First-principles data

r2SCAN run on copper zinc oxide (Cu2ZnO4) in I41/amd, #141 finished: energy above hull = 36 meV/atom, cohesive energy = 3.84 eV/atom, density = 5.57 g/cm³